First-principles data

- PdPtIn2 (space group P4/mmm): r2SCAN states at the Fermi level 0.32 per eV per atom
- Ni2GeTe (space group Pmmn): r2SCAN states at the Fermi level 0.48 per eV per atom
- Al₂Fe₈Si (space group C2/m): r2SCAN states at the Fermi level 0.58 per eV per atom
- CsNiNpSe₃ (space group P2₁/m): r2SCAN+rVV10 states at the Fermi level 0.29 per eV per atom
- CoCrIr₆ (space group P6̄m2): r2SCAN states at the Fermi level 0.75 per eV per atom
- CaGa₅Rh (space group P4/mmm): r2SCAN states at the Fermi level 0.29 per eV per atom
- PPd₅Sb (space group P4/mmm): r2SCAN states at the Fermi level 0.60 per eV per atom
- AgBa₂In₃Pd₄ (space group P4̄m2): r2SCAN states at the Fermi level 0.48 per eV per atom
- CrNi₆Zn₃ (space group P2₁/m): r2SCAN states at the Fermi level 0.78 per eV per atom
- LuO₆Pa₂ (space group Immm): r2SCAN states at the Fermi level 0.33 per eV per atom
- Ca₂PdPt₃Si₄ (space group P4̄m2): r2SCAN states at the Fermi level 0.41 per eV per atom
- Au₅RhZn₈ (space group I4̄): r2SCAN states at the Fermi level 0.31 per eV per atom